Task: estimate the PBEsol result for MgRhCuZn [Pmmm, #47].
Answer: cell volume (4 atoms) 54.01 Å³ and volume per atom 13.50 Å³

Q: What does r²SCAN give for ScHfNi4Al2 [P-6m2, #187]?
A: The cell volume (8 atoms) is 114.3 Å³.

Task: estimate the r²SCAN result for Si3N4 [Pnma, #62].
Answer: cell volume (Z = 4) 286.4 Å³

Task: estimate the r²SCAN result for Y7H2O7F5 [R3, #146].
Answer: cell volume (hexagonal axes) 1639 Å³ and number of atoms in the cell 126

Task: estimate the r²SCAN result for Zr4RhPd3 [Pm, #6].
Answer: cell volume (8 atoms) 150.2 Å³ and volume per atom 18.77 Å³

Task: estimate the r²SCAN+rVV10 result for Tl4CaTe3 [I4/mcm].
Answer: cell volume (32 atoms) 1022 Å³

Task: estimate the WC result for MnWO4 [P2/c, #13].
Answer: cell volume 135.2 Å³ and number of formula units Z 2

Q: What does r²SCAN give for AgScO2 [P63/mmc, #194]?
A: The cell volume (Z = 2) is 110.8 Å³.

Q: What does HSE06 give for Ag2Cu3O6 [P-1, #2]?
A: The cell volume (Z = 1) is 137.6 Å³ and the volume per atom is 12.51 Å³.

Q: What does r²SCAN give for ZrCu4Ga [F-43m, #216]?
A: The cell volume is 329.8 Å³, the number of atoms in the cell is 24 and the volume per atom is 13.74 Å³.

Task: estimate the PW91 result for Sn2GeSi3N8 [Pm, #6].
Answer: cell volume 178.4 Å³ and number of formula units Z 1

Task: estimate the PBEsol result for LaNbS4 [P2/c, #13].
Answer: cell volume 272.6 Å³ and number of atoms in the cell 12

Q: What does PBEsol give for ScYO3 [R3c]?
A: The cell volume (hexagonal axes) is 378.0 Å³, the number of atoms in the cell is 30 and the volume per atom is 12.60 Å³.

Q: What does r²SCAN give for Mg4CuPdGe2 [P-6m2, #187]?
A: The cell volume is 141.4 Å³ and the number of atoms in the cell is 8.

Task: estimate the PBE result for ThMnGe [P4/nmm, #129].
Answer: cell volume 124.7 Å³ and number of atoms in the cell 6

Task: estimate the r²SCAN+D3(BJ) result for NbWS4 [P2/m].
Answer: cell volume (Z = 1) 112.7 Å³